[HSE06] W4Sr7O19 (space group C2/m, no. 12): magnetic moment per formula unit = 0.00 μB
[BLYP] WVO5 (space group Pmn21, no. 31): M_tot per f.u. = 0.94 μ_B
[r²SCAN] Co8W3Nb (space group P-4m2, no. 115) (remark: another spin order may be lower): total magnetic moment = 15.69 μB/formula unit
[r2SCAN+rVV10] Sc3BiS6 (space group Pnma, no. 62): total spin moment = 0.00 μB per formula unit
[LDA] Zn2CuMgO4 (space group Pmm2, no. 25) (remark: another spin order may be lower): M_tot per f.u. = 0.97 μ_B
[HSE06+D3] wurtzite CdSe (space group P63mc): net magnetic moment = 0.00 μB/formula unit
[r²SCAN] CoFe7 (space group Im-3m, no. 229): total spin moment per formula unit = 20.19 μB
[r²SCAN] LaWN3 (space group Pna21): M_tot per f.u. = 0.00 μ_B
[r²SCAN] Ga6Co5Mn (space group Immm, no. 71): total spin moment = 0.00 μB per formula unit
[WC] AlRuMnTi (space group F-43m, no. 216) (remark: other calculations of this phase find no net moment): magnetic moment per formula unit = 1.94 μB
[r²SCAN] Zn2Rh3Ge (space group P-3m1, no. 164): net magnetic moment = 0.00 μB/formula unit
[r2SCAN+rVV10] Mg2SnSiAs4 (space group I-4): total magnetic moment = 0.00 μB per formula unit